DFT results

Crystal	Space group	Case	Theory	Result
tetragonal Sr2Ca2Bi2S	No. 139	-	DFT (LDA)	lowest optical phonon frequency at Γ (imaginary shown as negative) 50.45 cm^-1
orthorhombic SrVNO2	No. 46	-	DFT-PBEsol	lowest optical phonon frequency at Γ (imaginary shown as negative) -37.72 cm^-1
Zr3Co2In3	P-62m	-	DFT-PBEsol	lowest optical phonon frequency at Γ (imaginary shown as negative) 91.39 cm^-1
L10 FePt	No. 123	+3% [100] uniaxial strain	DFT-PBEsol	lowest optical phonon frequency at Γ (imaginary shown as negative) 165.3 cm^-1
tetragonal Mn2Fe5In	No. 139	-	DFT-PBEsol	lowest optical phonon frequency at Γ (imaginary shown as negative) 94.30 cm^-1
orthorhombic La2CuBiS5	No. 46	-	DFT (r2SCAN)	lowest optical phonon frequency at Γ (imaginary shown as negative) -30.40 cm^-1
monoclinic YTaO4	No. 4	-	SevenNet-0+D3(BJ) (machine-learned potential)	lowest optical phonon frequency at Γ (imaginary shown as negative) 97.32 cm^-1
trigonal RbLiTeCl6	No. 149	-	PET-MAD-S 1.6 (machine-learned potential)	lowest optical phonon frequency at Γ (imaginary shown as negative) 50.26 cm^-1
Zr2N	I41/amd	-	DFT-PBEsol	lowest optical phonon frequency at Γ (imaginary shown as negative) 162.8 cm^-1
monoclinic Cd2Si2AsP3	No. 5	-	DFT-PBEsol	lowest optical phonon frequency at Γ (imaginary shown as negative) 57.81 cm^-1
orthorhombic KInSe	No. 63	lattice parameters set to KAuSe values	DFT-PBEsol	lowest optical phonon frequency at Γ (imaginary shown as negative) -77.75 cm^-1
tetragonal HfZr2Zn3	No. 123	-	DFT-PBEsol	lowest optical phonon frequency at Γ (imaginary shown as negative) 87.06 cm^-1
monoclinic BaCa3Zn4Ge4	No. 12	-	PET-OMAD-S (machine-learned potential)	lowest optical phonon frequency at Γ (imaginary shown as negative) 60.27 cm^-1
δ-AuSn	No. 194	+3% [1-100] uniaxial strain	PBEsol+SOC	lowest optical phonon frequency at Γ (imaginary shown as negative) 50.71 cm^-1
ZrAgGa2	P4/mmm	+3% biaxial strain in the (001) plane	PET-OMAD-S (machine-learned potential)	lowest optical phonon frequency at Γ (imaginary shown as negative) 91.23 cm^-1
hexagonal K4Na2PAs	No. 187	-	DFT-PBEsol	lowest optical phonon frequency at Γ (imaginary shown as negative) 61.15 cm^-1
monoclinic LaYSc2Au4Ga4	No. 12	-	DFT-PBEsol	lowest optical phonon frequency at Γ (imaginary shown as negative) 41.84 cm^-1
trigonal AlB3P2As2	No. 156	+2% biaxial strain parallel to (0001), zero out-of-plane strain	hybrid DFT (HSE06)	lowest optical phonon frequency at Γ (imaginary shown as negative) 75.69 cm^-1
tetragonal LuScNb2O8	No. 119	-	MACE-MPA-0 (machine-learned potential)	lowest optical phonon frequency at Γ (imaginary shown as negative) -79.33 cm^-1
TaP	I41md	-	SG4	lowest optical phonon frequency at Γ (imaginary shown as negative) 145.3 cm^-1
orthorhombic Cs2Rb2K3NaS4	No. 42	-	DFT (r2SCAN)	lowest optical phonon frequency at Γ (imaginary shown as negative) 39.67 cm^-1; relative permittivity εr (electronic contribution, averaged over directions) 3.303; n∞ (orientational average) 1.817
tetragonal RbKLi2Se2	No. 99	+3% biaxial strain parallel to (110), zero out-of-plane strain	r2SCAN+D3(BJ)	lowest optical phonon frequency at Γ (imaginary shown as negative) 71.47 cm^-1; relative permittivity εr (electronic contribution, averaged over directions) 3.709; n∞ (orientational average) 1.926
MgHgS2	P3m1	-	hybrid DFT (HSE06)	lowest optical phonon frequency at Γ (imaginary shown as negative) 25.84 cm^-1
orthorhombic IrNiGe2	No. 26	-	DFT-PBEsol	lowest optical phonon frequency at Γ (imaginary shown as negative) 91.23 cm^-1